| Formula | Space group | Functional | Remark | Result |
|---|---|---|---|---|
| Pd5Sc4Sr | P4/mmm | r2SCAN | - | conventional cell volume (Z = 1) 192.0 Å³ |
| Al4CuCo | P4/mmm | MACE-MPA-0 (machine-learned potential) | - | cell volume V 92.91 Å³; number of formula units Z 1 |
| Sn2AgRh5 | P4/mmm | r2SCAN | - | unit-cell volume (8 atoms) 124.9 Å³ |
| Sc3Rh2Al | P4/mmm | MACE-MPA-0 (machine-learned potential) | - | unit cell volume 106.2 Å³; number of atoms in the cell 6 |
| ordered Cd0.25Zn0.75Se | P-4m2 | PET-OMat-S+D3(BJ) (machine-learned potential) | - | unit cell volume 192.6 Å³; number of atoms in the cell 8 |
| FeC2N2S2 | C2/m | LDA | doubtful | volume of the unit cell 186.6 Å³; number of formula units Z 2; volume per atom 13.33 Å³ |
| SnAg2MgTe4 | I-42m | PBEsol | - | unit cell volume 523.1 Å³; number of atoms in the cell 16 |
| LiGdHg16Be2Se20 | P1 | r²SCAN+rVV10 | - | unit-cell volume 1097 Å³; number of formula units Z 1 |
| FeCo2Ir5 | C2/m | r2SCAN | - | conventional cell volume 213.3 Å³; number of formula units Z 2 |
| 6H-SiC | - | GFN1-xTB (tight binding) | - | unit cell volume (Z = 6) 135.4 Å³ |
| AlBPN | P3m1 | PBE | - | volume of the conventional unit cell 46.49 Å³; number of formula units Z 1 |
| InAgPd2Sc4 | R-3m | SevenNet-l3i5 (machine-learned potential) | - | volume of the unit cell (hexagonal axes, Z = 3) 478.0 Å³ |
| Al5Zn3Sr2 | P-4m2 | r2SCAN | - | volume of the unit cell (Z = 1) 210.1 Å³ |
| SrBa2Cl6 | P-62m | PBEsol | - | conventional cell volume (Z = 1) 240.0 Å³ |
| Zn12Cr | Im-3 | HSE06 | not the ground state; doubtful | unit-cell volume (26 atoms) 413.9 Å³ |
| C16H16N2S4 | P-1 | rVV10 | - | unit cell volume 401.5 Å³; number of atoms in the cell 38 |
| Hf2Ti3N4 | P-3m1 | PBEsol | - | conventional cell volume (Z = 1) 101.2 Å³ |
| SnAg2Li6 | R-3m | r²SCAN+rVV10 | - | unit cell volume (hexagonal axes, Z = 3) 442.8 Å³; volume per atom 16.40 Å³ |
| Hf3OsPt4In2 | P4/mmm | r2SCAN | - | conventional cell volume 181.4 Å³; number of atoms in the cell 10 |
| SrAs2O6 | P-31m | PBEsol | - | conventional cell volume (Z = 1) 113.9 Å³ |
| Na3Si17 | Fd-3m | r²SCAN0 | - | unit cell volume 3146 Å³; number of formula units Z 8 |
| NbZrSe | P4/nmm | r2SCAN | - | volume of the conventional unit cell (Z = 2) 124.5 Å³; volume per atom 20.75 Å³ |
| LaKGeSe4 | P21 | r2SCAN | - | cell volume (14 atoms) 427.8 Å³; volume per atom 30.56 Å³ |
| hexagonal Sc3In | P63/mmc | PBE | - | unit cell volume 186.3 Å³; number of atoms in the cell 8; volume per atom 23.29 Å³ |